DFT results

- orthorhombic AlCuS4Zr [Imma, orthorhombic]: r²SCAN mean Bader charge (Cu) 0.61 e, mean Bader charge (Al) 2.35 e, mean Bader charge (Zr) 2.20 e, mean Bader charge (S) -1.29 e